Computed values

C₃H₄Cl₂CuN₂S in P2₁/c by r2SCAN+rVV10 -> stiffness coefficient c46 -1.7 GPa
Ca₂Ir₂Sb in C2/c by DFT-r2SCAN -> stiffness coefficient c46 3.5 GPa
BaAlGe₃ in Fmm2 by DFT-r2SCAN -> stiffness coefficient c44 28.9 GPa, stiffness coefficient c55 31.3 GPa, stiffness coefficient c66 15.3 GPa
V₆Mo in C2/m by DFT-r2SCAN -> stiffness coefficient c44 35.2 GPa, stiffness coefficient c55 58.8 GPa, stiffness coefficient c66 73.8 GPa, stiffness coefficient c15 -6.2 GPa, stiffness coefficient c25 -11.8 GPa, stiffness coefficient c35 24.5 GPa
Cu₅Ge₂ in R-3m by DFT-r2SCAN -> stiffness coefficient c11 178 GPa, stiffness coefficient c12 126 GPa, stiffness coefficient c13 73.4 GPa, stiffness coefficient c33 225 GPa, stiffness coefficient c44 21.6 GPa, stiffness coefficient c14 -22.4 GPa
Pt₂IrSe₆ in C2/m by r2SCAN+rVV10 -> stiffness coefficient c11 65.5 GPa, stiffness coefficient c12 36.0 GPa, stiffness coefficient c13 57.5 GPa, stiffness coefficient c22 142 GPa, stiffness coefficient c23 46.1 GPa, stiffness coefficient c33 66.5 GPa
Y₃CuGeSe₇ in P6₃ by DFT-r2SCAN -> stiffness coefficient c11 107 GPa, stiffness coefficient c12 37.5 GPa, stiffness coefficient c13 44.9 GPa, stiffness coefficient c33 55.0 GPa, stiffness coefficient c44 31.6 GPa
C10H20O2Si in P-1 by r2SCAN+rVV10 -> stiffness coefficient c45 0.4 GPa, stiffness coefficient c46 0.9 GPa, stiffness coefficient c56 -0.8 GPa
Tl₄SnTe₃ in I4/mcm by r2SCAN+rVV10 -> stiffness coefficient c11 58.5 GPa, stiffness coefficient c12 22.9 GPa, stiffness coefficient c13 23.2 GPa, stiffness coefficient c33 49.0 GPa, stiffness coefficient c44 20.8 GPa, stiffness coefficient c66 18.3 GPa
H9Si3N in P-1 by r2SCAN+rVV10 -> stiffness coefficient c45 1.4 GPa, stiffness coefficient c46 1.8 GPa, stiffness coefficient c56 0.0 GPa
C₂₂H₂₀N₂O₈ in P-1 by r2SCAN+rVV10 -> stiffness coefficient c24 -3.9 GPa, stiffness coefficient c25 1.7 GPa, stiffness coefficient c26 -4.2 GPa, stiffness coefficient c34 -11.5 GPa, stiffness coefficient c35 -12.1 GPa, stiffness coefficient c36 2.6 GPa
BaPtIn in C2/m by DFT-r2SCAN -> stiffness coefficient c46 5.8 GPa